First-principles data

La3Ga5GeO14 (lanthanum gallium germanate) (P3, #143) / r2SCAN, for one domain at 0 K / unsigned longitudinal piezoelectric modulus d in the c direction 0.1 pC/N